DFT results

| Formula | Symmetry | System | Theory | Absolute entropy at 298.15 K [J/(mol K)] | measured |
|---|---|---|---|---|---|
| Ga3Ni2 | P-3m1, #164 | - | DFT-PBEsol | 160.25 | - |
| AlB2-type TiB2 | - | at 5 GPa | DFT-PBEsol | 26.163 | TiB2 (AlB2 type, P6/mmm) at ambient pressure: standard entropy = 28.49 J/(mol K) (298 K) |
| MgZnSe2 | P3m1 | - | PET-OMAD-S (machine-learned potential) | 143.36 | - |
| NaAlSi | P4/nmm | at 4 GPa | DFT-PBEsol | 77.61 | - |
| SnSi3 | P3m1, #156 | - | DFT-PBEsol | 103.80 | - |
| TiMoN2 | P-6m2, #187 | - | PET-OMAD-S (machine-learned potential) | 56.08 | - |
| CaAl2Si2-type BaMg2As2 | - | - | PET-OMAD-S (machine-learned potential) | 175.10 | - |
| MgZnSSe | P3m1, #156 | - | PET-OMAD-S (machine-learned potential) | 128.28 | - |